Simulation summary

DFT-r2SCAN gives monoclinic PdPt5 (space group C2/m) (at 5 GPa) a distance from platinum to the furthest atom in its first coordination sphere of 2.794 Å and a volumetric change of -1.830 %.

DFT-r2SCAN predicts that Rb2PtSe2 (space group Immm) (+1.2% biaxial strain in the (100) plane) has a distance from platinum to the furthest atom in its first coordination sphere of 2.498 Å and a relative change in the (100) interplanar spacing of -0.386 %.